Simulation summary

Calculations on Ga2 Mg2 S2 Se3 (space group P-3m1) with r²SCAN with spin–orbit coupling yield a valence spin splitting of 0.00 meV, a valence spin splitting coefficient α of 0.00 eV Å, a conduction spin splitting of 0.00 meV and a conduction spin splitting coefficient α of 0.00 eV Å.

Calculations on Ca3 I3 P1 (space group I4132) with r²SCAN with spin–orbit coupling yield a valence spin splitting of 0.00 meV and a conduction spin splitting of 0.00 meV.

With r²SCAN with spin–orbit coupling, we obtain for Li1 Nb1 S1 Se1 (space group P-3m1) a valence spin splitting of 0.00 meV, a valence spin splitting coefficient α of 0.00 eV Å, a conduction spin splitting of 0.00 meV and a conduction spin splitting coefficient α of 0.00 eV Å.

Calculations on Ba3 I2 Se4 (space group C2/c) with r²SCAN with spin–orbit coupling yield a valence spin splitting of 0.00 meV, a valence spin splitting coefficient α of 0.00 eV Å, a conduction spin splitting of 0.00 meV and a conduction spin splitting coefficient α of 0.00 eV Å.

With r²SCAN with spin–orbit coupling, we obtain for Ca6 Cl1 I2 N3 (space group P-3m1) a valence spin splitting of 0.00 meV, a valence spin splitting coefficient α of 0.00 eV Å, a conduction spin splitting of 0.00 meV and a conduction spin splitting coefficient α of 0.00 eV Å.

Calculations on ordered K1.5Li0.5BeH4 (space group P-3m1) with r²SCAN with spin–orbit coupling yield a valence spin splitting of 0.00 meV, a valence spin splitting coefficient α of 0.00 eV Å, a conduction spin splitting of 0.00 meV and a conduction spin splitting coefficient α of 0.00 eV Å.

Calculations on Br3 H2 Sc1 (space group P63/mmc) with r²SCAN with spin–orbit coupling yield a valence spin splitting of 0.00 meV, a valence spin splitting coefficient α of 0.00 eV Å, a conduction spin splitting of 0.00 meV and a conduction spin splitting coefficient α of 0.00 eV Å.

With r²SCAN with spin–orbit coupling, we obtain for C12H12BrP (space group C2/m) a valence spin splitting of 0.00 meV, a valence spin splitting coefficient α of 0.00 eV Å, a conduction spin splitting of 0.00 meV and a conduction spin splitting coefficient α of 0.00 eV Å.

Calculations on CdPoI (space group C2/m) with r²SCAN with spin–orbit coupling yield a valence spin splitting of 0.00 meV, a valence spin splitting coefficient α of 0.00 eV Å, a conduction spin splitting of 0.00 meV and a conduction spin splitting coefficient α of 0.00 eV Å.

Calculations on Ba3 H12 Ir2 (space group P-3m1) with r²SCAN with spin–orbit coupling yield a valence spin splitting of 0.00 meV, a valence spin splitting coefficient α of 0.00 eV Å, a conduction spin splitting of 0.00 meV and a conduction spin splitting coefficient α of 0.00 eV Å.

Calculations on C4H8Cd3N6O10S2 (space group P21/c) with r²SCAN with spin–orbit coupling yield a valence spin splitting of 0.00 meV, a valence spin splitting coefficient α of 0.00 eV Å, a conduction spin splitting of 0.00 meV and a conduction spin splitting coefficient α of 0.00 eV Å.

With r²SCAN with spin–orbit coupling, we obtain for TlIn4Br5 (space group Immm) a valence spin splitting of 0.00 meV, a valence spin splitting coefficient α of 0.00 eV Å, a conduction spin splitting of 0.00 meV and a conduction spin splitting coefficient α of 0.00 eV Å.